DFT results

r²SCAN gives SrRuIrGe₂ (I4̄m2) a resistivity–mean free path product along the worst axis of 23.3 ×10⁻¹⁶ Ω m².
GGA-PBEsol predicts that BaMgAgGa (R3m) has a formation enthalpy of -0.27 eV per atom.
r2SCAN+rVV10 gives Mg (101̄0)/NbAs (001) a minimum atom–atom distance between film and substrate of 2.68 Å.
r²SCAN gives Eu2TlIn3 (P3m1) a ⟨q_Bader⟩(Eu) of 1.21 e, a ⟨q_Bader⟩(Tl) of -0.84 e and a ⟨q_Bader⟩(In) of -0.53 e.
r2SCAN+rVV10 gives Te₂O₃F₃ (R3̄) an n-type DOS effective mass of 2.1 m_e, a N_C (300 K) of 7.7e+19 per cm³, an energy offset of the second conduction band from the first of 0.00 eV, a hole effective mass m_h* of 17 m_e, a valence band DOS mass of 17 m_e and a valence band effective density of states N_v at room temperature of 1.7e+21 per cm³.
r²SCAN gives VFe₄Pt (F4̄3m) a density of states at the Fermi energy of 0.57 per eV per atom.
MACE-MPA-0 (machine-learned potential) predicts that TaNiSi (F4̄3m) (+2% equibiaxial strain in (001), other strain components zero) has a lowest ω_opt(Γ) (< 0 if imaginary) of 163.1 cm^-1.
HSE06 gives BaTa₆O₁₆ (Amm2) a computed E_g^dir of 4.44 eV and a computed fundamental gap including spin–orbit effects of 3.71 eV.
r²SCAN gives CaLa₂Pt₄Ga₃ (P4̄m2) a resistivity–mean free path product along the worst axis of 31.3 ×10⁻¹⁶ Ω m².
r2SCAN, intrinsic part, bands filled at 300 K gives Hf₃Si₂ (P4/mbm) a σ_SH (r2SCAN) of -300 ħ/e S/cm.
r2SCAN shifted to the HSE06 gap predicts that AgH₃F₄ (R3̄c) has a refractive index perpendicular to the c axis at 589 nm of 1.48 and a refractive index n in the crystallographic c direction at λ = 589 nm of 1.45.
r2SCAN+U shifted to the HSE06 gap gives Mg₄CoO₅ (P1̄) a direct absorption onset at α = 1 μm⁻¹ of 4.48 eV, a computed absorption onset energy minus bandgap of 0.01 eV, a direct absorption onset at α = 10 μm⁻¹ of 6.47 eV, a coefficient of direct absorption for 589 nm light of 0.00 per μm and a maximum theoretical PV efficiency for a 0.5-micrometer-thick absorber (direct absorption only) of 0.0 %.